First-principles data

* Br6CuRbSc [P1]: HSE06 calculated least direct gap 2.10 eV